DFT results

r2SCAN run on GaIrMgRh (space group F-43m), recoil-free γ-ray resonance absorption by iridium-193 finished: Ir isomer shift relative to Ir metal = -0.75 mm/s, quadrupole splitting (QS) at the Ir site = 0.00 mm/s
r2SCAN run on NiIrCu14 (space group Amm2), 193Ir Mössbauer spectrum finished: Ir isomer shift relative to Ir metal = 0.39 mm/s
r2SCAN run on IrMn2S4 (space group P4_122), recoil-free γ-ray resonance absorption by iridium-193 finished: Ir isomer shift relative to Ir metal = -0.88 mm/s
r2SCAN run on FeIrTi4 (space group P4/mmm), recoil-free γ-ray resonance absorption by iridium-193 finished: Ir isomer shift relative to Ir metal = 1.49 mm/s